Simulation summary

Compound & Symmetry & System & Method & Remark & Result \\
\hline
Cu2Ti3P6TeO24 & R3 & - & r²SCAN & - & Te-site Vzz -0.79 ×10²¹ V/m²; η of the EFG at Te 0.00 \\
Ba3Pb2B3O9Cl & #20 & - & r²SCAN & signs depend on the cell's orientation & electronic contribution to the Pockels coefficient r52 -0.30 pm/V; electronic contribution to the Pockels coefficient r41 -0.30 pm/V; electronic contribution to the Pockels coefficient r63 -0.30 pm/V \\
TaLaGe & - & (100) slab, around 8 Å in thickness, indices relative to the ordered structure's axes, outermost La exchanged for Ce & HISS & - & largest local spin magnetic moment μ_spin 1.087 Bohr magnetons \\
AlBa3Sb3 & #64 & (001) face & r2SCAN+rVV10 & - & surface ionization potential 3.3 eV \\
Sr3Cu2Ge3 & Cmcm & - & r²SCAN & - & E_f -0.5 eV/atom \\
Co2As2O5 & #2 & - & PBEsol+DMFT at 600 K & - & DMFT fractional weight of one magnetic ion species in the states at the poorer gap edge 8 % \\
HfInAg3Te4 & #215 & - & r2SCAN+rVV10 & - & formation energy relative to the convex hull 187 meV atom⁻¹; cohesive energy per atom 3.49 eV/atom; ρ_calc 6.13 g cm⁻³; spin-orbit-corrected formation energy per atom -0.277 eV/atom \\
Sn5AgAu6 & #6 & Vac_Sn× defect (site 5 of 5), simulation box of 24 atoms & r²SCAN & - & electronic DOS in a window of about ±0.4 eV centered on the Fermi energy 0.360 states/eV per atom \\
C54 TiGe2 & #70 & - & r²SCAN & - & reflectance dip wavelength 580 nm; reflectance at the dip 51 % \\
ordered Mg0.75Hg0.25Se & #215 & biaxially strained by +1.6% in the (111) plane & HSE06 & - & calculated smallest valence-to-conduction band gap at the same k-point 2.134 eV \\
HfAg8 & I4/mmm & - & PBEsol & - & E_f 0.0 eV/atom \\
SnS2 & - & freestanding sheet & rev-vdW-DF2 & - & reciprocal of the direction-averaged inverse hole effective mass 0.466 mₑ \\